DFT results

r2SCAN with spin–orbit coupling predicts that MnH2Se2 (space group C2/m) has a magnetic anisotropy constant of 0.94 MJ/m³, a magnetic anisotropy energy of 0.55 meV per magnetic atom, a magnetic anisotropy field of 6.3 T, a magnetic hardness parameter of 2.90, a bound on the energy product of 28 kJ/m³ and a spin magnetisation of 0.38 T. r2SCAN meta-GGA gives InZn₂Y (space group Pmma, #51) a plasma frequency of 3.58 eV, a rms Fermi velocity of 5.33 ×10⁵ m/s, a resistivity times mean free path of 22.4 ×10⁻¹⁶ Ω m², a lowest plasma frequency of 3.31 eV, a highest plasma frequency of 3.78 eV and a resistivity times mean free path along best axis of 20.0 ×10⁻¹⁶ Ω m². r2SCAN meta-GGA predicts that ScCu₃Se₃ (space group R3̄, #148) has an energy above hull of 24 meV/atom, a cohesive energy of 4.11 eV/atom and a density of 6.07 g/cm³. Measurements on ScCu3Se3 (trigonal, Cu2Gd2/3Se2 type) find a density of 6.34 g/cm³ (X-ray). HSE06+D3(BJ) gives Te₂Se (space group Cmcm, #63) a calculated band gap of 0.00 eV. r2SCAN meta-GGA predicts that AlIn₃Sc₂ (space group Cmmm, #65) has a resistivity times mean free path along worst axis of 20.8 ×10⁻¹⁶ Ω m². r2SCAN+rVV10 gives NiPS3 (space group C2/m) a mean Bader charge (Ni) of 0.85 e, a mean Bader charge (P) of 1.20 e and a mean Bader charge (S) of -0.68 e. r2SCAN+rVV10 predicts that SnBa₂SbO₆(111) surface (space group Fm3̄m, #225) has a surface energy of 0.60 J/m². r2SCAN meta-GGA predicts that PtV₃Hf₂ (space group R3̄m, #166) has a bulk modulus of 188 GPa. r2SCAN+rVV10 predicts that GaBa₂Se₄ (space group P2₁/c, #14) has a bulk modulus of 36 GPa. r2SCANh predicts that spinel Fe₂CdO₄ has a calculated band gap of 2.82 eV. When it is measured, the band gap is 2.3 eV (n-type electrode). r2SCAN meta-GGA gives wurtzite-derived CdGeN₂ a Frohlich binding (hole) of 110 meV and a Frohlich binding (electron) of 30 meV. r2SCAN+U gives TaTiCrO₆ (space group P3̄1c, #163) an electrons per atom (filled shells, Cr 3d) of 4.0, a band centre from the valence band top (filled shells, Cr 3d) of -2.20 eV, an electrons per atom (filled shells, Ti 3d) of 1.9, a band centre from the valence band top (filled shells, Ti 3d) of -3.77 eV, an electrons per atom (filled shells, Ta 5d) of 2.3 and a band centre from the valence band top (filled shells, Ta 5d) of -4.37 eV. PBEsol+D3(BJ) gives HgZnSe₂ (space group P4̄m2, #115) (remark: doubtful: the gap is so narrow that the bands may be inverted) a mean electron mass of 0.02 electron masses. PBE0 predicts that TiCa₆O₈ (space group Fm3̄m, #225) has a volume of 13.9 Å³ per atom. GGA-PBEsol gives SnTi₂C MAX phase (space group P6₃/mmc, #194) an energy of formation of -0.81 eV per atom. r2SCAN meta-GGA gives SnTiZr₂O₈ (space group P2, #3) (remark: signs depend on the cell's orientation) a piezoelectric strain coefficient (d14) of 13.5 pC/N, a piezoelectric strain coefficient (d16) of -12.1 pC/N, a piezoelectric strain coefficient (d21) of 0.7 pC/N, a piezoelectric strain coefficient (d22) of -2.8 pC/N, a piezoelectric strain coefficient (d23) of -1.0 pC/N and a piezoelectric strain coefficient (d25) of 4.6 pC/N. optB88-vdW gives ScAu5 (space group P4/mmm) a density of states within about 0.2 eV of the Fermi level of 0.391 states/eV per atom. r2SCAN meta-GGA predicts that Al₂IrCo₂FeHf₂ (space group P4̄m2, #115) has a bulk modulus of 172 GPa. r2SCAN+rVV10 gives cubic LaSb(100) deposited on rhombohedral NaBiO₃(0001) a shortest distance across of 2.11 Å and an interface dipole of 0.444 eV. GGA-PBEsol gives a neutral O interstitial in Ti4Co7Ge6 (space group Im-3m) (34-atom cell, from the pure elements) a defect formation energy of -0.76 eV. r2SCAN+rVV10 gives Sn₂ScAgTe₄ (space group P2/m, #10) an elastic constant (C11) of 80.8 GPa, an elastic constant (C12) of 31.6 GPa, an elastic constant (C13) of 44.1 GPa, an elastic constant (C22) of 86.3 GPa, an elastic constant (C23) of 40.1 GPa and an elastic constant (C33) of 80.0 GPa. r2SCAN+rVV10 gives Al₂RaSe₄ (space group I422, #97) a volume of 29.8 Å³ per atom. r2SCAN meta-GGA gives MgTa2O6 (space group P321) a mean phonon frequency (Mg) of 346 cm-1, a mean phonon frequency (Ta) of 178 cm-1 and a mean phonon frequency (O) of 471 cm-1. HSE06 hybrid DFT predicts that CuNiCoO4 (space group Imma) has a sizes of the largest moments within atomic spheres (Ni) of 0.99 μB, a sizes of the largest moments within atomic spheres (Cu) of 0.75 μB and a sizes of the largest moments within atomic spheres (O) of 0.10 μB.